First-principles data

- corundum-type Mg4O9Ta2, Ta(4f) photoemission peak, reference: tantalum, in space group 229: r2SCAN core-electron binding energy (CEBE) measured from the VB top 23.38 eV, core-level shift 1.78 eV, initial-state term of the binding energy shift ΔEB -0.41 eV, final-state contribution to the core-level shift 2.19 eV
- BaCu2O2 (I41/amd), Ba 3d core level, reference: barium, in space group 229: r2SCAN core-electron binding energy (CEBE) measured from the VB top 779.51 eV, core-level shift -0.99 eV, initial-state term of the binding energy shift ΔEB -2.46 eV, final-state contribution to the core-level shift 1.47 eV
- zinc-blende GaP (F-43m), P 2p core level, reference: CoP, in space group 62: r2SCAN core-electron binding energy (CEBE) measured from the VB top 127.96 eV, core-level shift -1.54 eV, initial-state term of the binding energy shift ΔEB -2.02 eV, final-state contribution to the core-level shift 0.48 eV
- HfTi3O8 (P-1), O 1s core level, reference: IrO2, in space group 136: r2SCAN core-electron binding energy (CEBE) measured from the VB top 527.85 eV, core-level shift -2.15 eV, initial-state term of the binding energy shift ΔEB -3.25 eV, final-state contribution to the core-level shift 1.10 eV
- Pb3SnTe4 (P4/mmm, #123), Sn(3d5/2) photoemission peak: HSE06 core-electron binding energy (CEBE) measured from the VB top 483.07 eV
- C-type lutetium disilicate, Si(2p3/2) photoemission peak: HSE06 core-electron binding energy (CEBE) measured from the VB top 98.41 eV
- Ag2BaS2 (P-3m1, #164), S(2p) photoemission peak, reference: 2H-TaS2, in space group 194: r2SCAN core-electron binding energy (CEBE) measured from the VB top 160.73 eV, core-level shift -0.08 eV, initial-state term of the binding energy shift ΔEB -0.48 eV, final-state contribution to the core-level shift 0.40 eV
- Pb2O3 (dilead trioxide) (P21/c, #14), Pb(4f) photoemission peak, reference: lead, in space group 225: r2SCAN core-electron binding energy (CEBE) measured from the VB top 136.29 eV, core-level shift -0.61 eV, initial-state term of the binding energy shift ΔEB -1.86 eV, final-state contribution to the core-level shift 1.24 eV